DFT results

Hole carriers in CaV2O6 (C2/m) was studied in HSE06+SOC (remark: The holes are so heavy that they may hop rather than move in bands, which the calculation assumes), where its thermoelectric power at 900 K and a carrier density of 1e+18 cm⁻³ equals 893 uV/K, its thermoelectric power at 900 K and a carrier density of 1e+19 cm⁻³ equals 695 uV/K, its thermoelectric power at 900 K and a carrier density of 1e+20 cm⁻³ equals 496 uV/K and its thermoelectric power at 900 K and a carrier density of 1e+21 cm⁻³ equals 298 uV/K. Within r2SCAN+rVV10, C6H12N2O2S (P-1) is found to have a number of 2p electrons per carbon atom in filled states of 2.6, a barycentre of the filled part of the C 2p band referenced to the valence band edge E_v of -5.31 eV, a number of 1s electrons per hydrogen atom in filled states of 0.6, a barycentre of the filled part of the H 1s band referenced to the valence band edge E_v of -5.71 eV, a number of 2p electrons per oxygen atom in filled states of 4.7 and a barycentre of the filled part of the O 2p band referenced to the valence band edge E_v of -4.31 eV. Hole carriers in KSn2Cl5 (I4/mcm) was studied in r2SCAN+SOC, where its thermoelectric power at 600 K and a carrier density of 1e+18 cm⁻³ equals 718 uV/K, its thermoelectric power at 600 K and a carrier density of 1e+19 cm⁻³ equals 520 uV/K, its thermoelectric power at 600 K and a carrier density of 1e+20 cm⁻³ equals 322 uV/K and its thermoelectric power at 600 K and a carrier density of 1e+21 cm⁻³ equals 128 uV/K. TiMoPd (P4/nmm) (on the lattice of VMoPd) was studied in HSE06, where its frequency of the lowest Γ-point optical mode (negative values denote imaginary frequencies) equals 107.1 1/cm. Hf3Rh4As4 (Pm) was studied in r²SCAN, where its d_NN(Rh–As) equals 2.42 Å and its d_NN(Hf–As) equals 2.65 Å. Within r²SCAN, Ba4ZnSi3 (Pmm2) is found to have an elastic modulus c11 of 68.9 GPa, an elastic modulus c12 of 13.4 GPa, an elastic modulus c13 of 13.7 GPa, an elastic modulus c22 of 62.0 GPa, an elastic modulus c23 of 21.8 GPa and an elastic modulus c33 of 32.3 GPa. alpha-Ta2C (P-3m1) (+1.6% biaxial strain in the (11-20) plane, other dimensions held) was studied in r²SCAN (remark: without LO-TO splitting), where its highest Γ-point phonon frequency equals 641 1/cm. Within r²SCAN, rhombohedral Bi (R-3m) (+1.5% shear strain between [1-100] and [11-20]) is found to have an average distance from each atom to its closest neighbor of 3.071 Å, a d_min(Bi–first shell) of 3.071 Å and a longest Bi–X distance (X = first-shell neighbor) of 3.651 Å. Within r²SCAN, Y8CuAl2 (C2/m) (remark: metallic, and in good metals electrons carry most of the heat) is found to have a B/G of 2.10, a longitudinal elastic wave velocity (v_l) of 4.15 km/s, a transverse acoustic velocity of 2.24 km/s, a Debye sound velocity v_D of 2.50 km/s, a Debye characteristic temperature of 246 K and a κ_L,min of 0.53 W/(m K). Y3Mg3Au2Ga (P-62m) was studied in r²SCAN, where its calculated E_g (with SOC) equals 0.00 eV. Ca2OBrI (C2/m) was studied in PBEsol, where its frequency of the lowest Γ-point optical mode (negative values denote imaginary frequencies) equals 42.98 1/cm, its average high-frequency dielectric constant equals 3.623 and its long-wavelength index of refraction (isotropic average) equals 1.903. Within r²SCAN, SrGaAl3 (I4mm) is found to have a mean Sr Bader volume of 19.4 Å3, a mean Ga Bader volume of 31.2 Å3 and a mean Al Bader volume of 19.0 Å3.